We ran LDA on Fe (I-43m) (remark: doubtful) and found that its volume of the conventional unit cell (58 atoms) is 572.3 Å³.